DFT results

According to HSE06 hybrid DFT, TeSeO4 (space group P42/m) has a theoretical band-gap energy of 4.82 eV. At the PBEsol+DMFT level, CaFe2As2 (space group P-3m1) (remark: not the ground state) shows a theoretical band-gap energy of 0.00 eV. According to HSE06 hybrid DFT, TiCu5 (space group F-43m) has a theoretical band-gap energy of 0.00 eV. At the G0W0 with spin-orbit coupling level, KSbO(OH)4 (space group P-1) shows a theoretical band-gap energy of 6.57 eV. At the HSE06 hybrid DFT level, the (001) surface of InNiO3 (space group Pnma) (5.1 Å film) shows a theoretical band-gap energy of 1.51 eV. According to HSE06 hybrid DFT, TaMn2B (space group Cmcm) has a theoretical band-gap energy of 0.00 eV. At the DFT (PBEsol) level, ordered Si2.5Ge1.5C (space group Cm) shows a theoretical band-gap energy of 0.00 eV. According to HSE06 hybrid DFT, NaRuP2O7 (space group C2) has a theoretical band-gap energy of 2.07 eV.